First-principles data

r²SCAN predicts that FeRuIrAl in F-43m has a volume of the unit cell of 213.0 Å³, a number of atoms in the cell of 16 and a volume per atom of 13.31 Å³.

r²SCAN predicts that Au2ZnSiS2Se2 in C2 has a volume of the unit cell of 357.2 Å³ and a number of atoms in the cell of 16.